Calculated properties

half-Heusler PbPtZr; AM05; volume of the conventional unit cell (Z = 4) 266.4 Å³
In5As2PSO2 (Pmm2, orthorhombic); r2SCAN+rVV10; cell volume (Z = 1) 278.7 Å³
PuAuBaTe3 (Cmcm, orthorhombic); r2SCAN+rVV10; cell volume V (24 atoms) 775.4 Å³
Li19Cu2Zn3Si8 (R3m); DFT (r2SCAN); unit cell volume (hexagonal axes) 1312 Å³; number of atoms in the cell 96; volume per atom 13.67 Å³
Sc4Ca2P3O2 (I4/mmm, tetragonal); DFT (r2SCAN); conventional cell volume 392.9 Å³; number of formula units Z 2; volume per atom 17.86 Å³
Mo24N13 (Pm, monoclinic); DFT (r2SCAN); volume of the conventional unit cell (37 atoms) 435.9 Å³
SnSe3 (P2_1/m, monoclinic); MS1; cell volume (8 atoms) 232.6 Å³
Mn5GeSi2 (Cmcm); r2SCAN+rVV10; conventional cell volume (Z = 4) 413.8 Å³